First-principles data

| Crystal | Symmetry | Case | Method | Remark | Result |
|---|---|---|---|---|---|
| ScSbTe$_{3}$ | Pnma, orthorhombic | at T = 300 K | r²SCAN+rVV10 | - | median group velocity of heat-carrying phonons along the direction of highest thermal conductivity 1.1 km s⁻¹; median relaxation time τ of the heat carriers in the direction of maximum thermal conductivity 8.0 ps |
| CrCoNi | Imm2, orthorhombic | - | r2SCAN | - | DOS(E$_{F}$) 0.81 per eV per atom |
| NiPtGa | C2/m, monoclinic | - | r2SCAN | - | shear modulus 66.6 GPa; Young's modulus of elasticity 180 GPa; Poisson's ratio 0.35; density ρ 13.5 g/cm^3; inverse volume compressibility 203 GPa; elastic anisotropy (universal index) 0.66 |
| C$_{10}$H$_{6}$I$_{2}$ | Cc, monoclinic | - | r²SCAN+rVV10 shifted to the HSE06 gap | - | refractive index extrapolated to infinite wavelength 2.11; high-frequency dielectric constant 4.47; RI at 589 nm 2.40; zero-frequency electronic birefringence Δn(0) 0.458; Δn(589 nm) 0.583; direct absorption onset at α = 1 μm⁻¹ 2.12 eV |
| NaCu2Ag3Cl6 | C2 | - | PET-OMat-S (machine-learned potential) | - | atomic volume 25.0 Å³/atom |
| Ba$_{3}$Al$_{2}$Bi$_{4}$ | C2/c, monoclinic | - | r²SCAN+rVV10 | - | m$_{h}$* (27° from c*) 0.097 m0; effective hole mass m$_{h}$ parallel to [10$\bar{1}$] 0.86 m0; hole mass along the b-axis 1.0 m0 |
| GdZnGe | P6$_{3}$/mmc, hexagonal | - | r2SCAN | - | enthalpy of formation -0.75 eV per atom |
| Y6Pt2N | P21/c | - | r2SCAN | - | Y 4d PDOS per atom integrated over occupied states 1.9; yttrium 4d band centre (filled states only, Fermi level at zero) -1.99 eV; Pt 5d PDOS per atom integrated over occupied states 8.9; platinum 5d band centre (filled states only, Fermi level at zero) -3.63 eV; N 2p PDOS per atom integrated over occupied states 4.2; nitrogen 2p band centre (filled states only, Fermi level at zero) -3.75 eV |
| Cu2MgGeTe4 | I-42m | - | r²SCAN+rVV10 | - | shear modulus 21 GPa; Young's modulus of elasticity 56 GPa |
| SrIrPdGaSn | P4/nmm, tetragonal | - | r2SCAN | - | σ$_{abs}$/V for a small spherical nanoparticle in water at λ = 400–700 nm 25 μm²/μm³; σ$_{abs}$/V for a small spherical nanoparticle in water at λ = 700–1350 nm 6.5 μm²/μm³ |
| C$_{21}$H$_{15}$ClO | Cc, monoclinic | - | r²SCAN+rVV10 | - | mean Bader charge on carbon atoms 0.02 e; mean Bader charge on hydrogen atoms 0.07 e; mean Bader charge on oxygen atoms -1.19 e; mean Bader charge on chlorine atoms -0.25 e |
| Na$_{2}$CoSnO$_{4}$ | P2/m, monoclinic | $\mathrm{Bi_{Sn}}$, site fraction 1/4 | HSE06 | doubtful: it includes the strain energy of another functional's geometry | substitution energy E$_{sub}$ 3.30 eV |
| alpha-AlF$_{3}$ | - | $\mathrm{S_{F}}$ | HSE06 | further charges may be stable | emission FWHM at 300 K for hole capture in charge state -1 0.82 eV |
| Pd$_{6}$GaGe | P4/mmm, tetragonal | - | r2SCAN | - | maximum ρλ over the transport axes 13.6 ×10⁻¹⁶ Ω m² |
| Ca$_{2}$Ag | I4/mcm, tetragonal | - | r²SCAN+SOC | - | DOS within ~0.2 eV of E$_{F}$ 0.720 states/eV per atom |
| ordered Rb$_{0.75}$K$_{0.25}$BaTiNbO$_{6}$ | R3m, rhombohedral | - | HSE06 | - | theoretical band-gap energy 3.87 eV |
| AgAuZnGeTe$_{4}$ | I$\bar{4}$, tetragonal | - | PBEsol | - | compression modulus 52 GPa |
| cubic NbFeSb (110)/cubic Ge (110) stack | - | - | r²SCAN+rVV10 | - | ideal work of separation 3.07 J/m2; shortest film–substrate distance 2.33 angstrom; interfacial dipole energy -0.113 eV |
| ordered K$_{0.2}$Na$_{0.8}$Cl | R$\bar{3}$m, rhombohedral | - | r²SCAN + spin-orbit coupling | - | spin-splitting energy ΔE (VB) 0.00 meV; valence-band linear Rashba/Dresselhaus spin-splitting coefficient 0.00 eV Å; spin-orbit-induced spin splitting in the conduction band 0.00 meV; SOC-induced spin-splitting parameter α (conduction band) 0.00 eV Å |
| Co$_{3}$BeSi$_{4}$ | R$\bar{3}$m, rhombohedral | - | PBEsol | - | compression modulus 197 GPa |
| SrHfO$_{3}$ | Imma, orthorhombic | p-type transport | r²SCAN + spin-orbit coupling | - | absolute Seebeck coefficient S(T = 600 K) at doping level N = 1e+18 cm⁻³ 840 μV K⁻¹; absolute Seebeck coefficient S(T = 600 K) at doping level N = 1e+19 cm⁻³ 642 μV K⁻¹; absolute Seebeck coefficient S(T = 600 K) at doping level N = 1e+20 cm⁻³ 444 μV K⁻¹; absolute Seebeck coefficient S(T = 600 K) at doping level N = 1e+21 cm⁻³ 252 μV K⁻¹ |
| AuOF | R$\bar{3}$, rhombohedral | electrons as charge carriers | r²SCAN + spin-orbit coupling | - | absolute Seebeck coefficient S(T = 600 K) at doping level N = 1e+18 cm⁻³ -705 μV K⁻¹; absolute Seebeck coefficient S(T = 600 K) at doping level N = 1e+19 cm⁻³ -507 μV K⁻¹; absolute Seebeck coefficient S(T = 600 K) at doping level N = 1e+20 cm⁻³ -309 μV K⁻¹; absolute Seebeck coefficient S(T = 600 K) at doping level N = 1e+21 cm⁻³ -114 μV K⁻¹ |
| C$_{12}$H$_{12}$CdCl$_{2}$N$_{2}$O$_{2}$ | P$\bar{1}$, triclinic | $\mathrm{V_{Cd}}$ | HSE06 | further charges may be stable | E(2+/0) - E$_{VBM}$ 1.02 eV; E$_{CBM}$ - E(2+/0) 2.62 eV; E(0/2−) - E$_{VBM}$ 2.25 eV; E$_{CBM}$ - E(0/2−) 1.39 eV |
| ordered Hf$_{0.5}$Ti$_{0.5}$IrSb | Pm, monoclinic | - | r2SCAN | - | shear modulus 74.4 GPa; Young's modulus of elasticity 195 GPa; Poisson's ratio 0.31; density ρ 11.8 g/cm^3; inverse volume compressibility 170 GPa; elastic anisotropy (universal index) 0.03 |
| cubic CaS (100)/tetragonal LaSF (001) junction | - | - | r²SCAN+rVV10 with HSE06 band edges | - | valence band discontinuity ΔE$_{v}$ (positive if higher in CaS) 0.289 eV; conduction band discontinuity ΔE$_{c}$ (positive if higher in CaS) 1.33 eV |
| V2CoRh | P4/mmm | - | r2SCAN | - | V 3d partial density of states at the Fermi level per eV per V atom 1.42; Co 3d partial density of states at the Fermi level per eV per Co atom 0.48; Rh 4d partial density of states at the Fermi level per eV per Rh atom 0.38 |
| Ba$_{8}$Pd$_{2}$PtIn | P2/m, monoclinic | - | r2SCAN | - | maximum ρλ over the transport axes 67.4 ×10⁻¹⁶ Ω m² |
| junction between Ga$_{0.5}$Al$_{0.5}$As and Al$_{0.5625}$Ga$_{0.4375}$As$_{0.625}$P$_{0.375}$, (110) orientation, at the in-plane lattice constant of GaAs | - | - | HSE06 + spin-orbit coupling | - | conduction band discontinuity ΔE$_{c}$ (positive if higher in Al$_{0.5625}$Ga$_{0.4375}$As$_{0.625}$P$_{0.375}$) -0.134 eV; valence band discontinuity ΔE$_{v}$ (positive if higher in Ga0.5Al0.5As) 0.163 eV; theoretical bandgap of Ga0.5Al0.5As 1.943 eV; theoretical bandgap of Al$_{0.5625}$Ga$_{0.4375}$As$_{0.625}$P$_{0.375}$ 1.971 eV |
| FePt$_{2}$Cd | P4/mmm, tetragonal | - | PET-OMat-S (machine-learned potential) | - | atomic volume 15.8 Å³/atom |
| Zn$_{2}$Ga$_{2}$O$_{5}$ | R3m, rhombohedral | - | r2SCAN | - | LTC in the direction of easiest heat flow at 300 K from the phonon Boltzmann equation at the r2SCAN level 10.80 W/(m·K) |
| TlIn$_{2}$NpO$_{8}$ | Cmmm, orthorhombic | - | r²SCAN shifted to the HSE06 gap + spin-orbit coupling | - | refractive index extrapolated to infinite wavelength 2.22; high-frequency dielectric constant 4.92; RI at 589 nm 2.34; zero-frequency electronic birefringence Δn(0) 0.181; Δn(589 nm) 0.220; direct absorption onset at α = 1 μm⁻¹ 2.50 eV |
| AlGeP | P3m1 | Ge vacancy, site 1c at 2/3 1/3 0.65 | r²SCAN with HSE06 band edges | further charges may be stable | zero-phonon energy for hole capture at a centre of charge -1 0.75 eV; Franck–Condon relaxation energy on hole trapping by the -1 charge state 0.20 eV; mean energy of the phonons coupled to hole capture by a centre of charge -1 23 meV; lower limit on the Huang–Rhys factor for hole capture by a center of charge -1 8.4; classical hole capture barrier (q = -1) 0.38 eV; PL peak position for radiative hole capture by the -1 charge state 0.55 eV |